| Compound | Space group | Functional | Result |
|---|---|---|---|
| NaPd2 | Fd-3m | GGA-PBEsol | lowest ω_opt(Γ) (< 0 if imaginary) 88.12 cm^-1; λ_e-ph 0.182; electron mean free path λ (300 K) 14.41 nm |
| AuNaK2O | P4/mmm, no. 123 | SevenNet-l3i5+D3(BJ) (machine-learned potential) | lowest ω_opt(Γ) (< 0 if imaginary) 41.63 cm^-1 |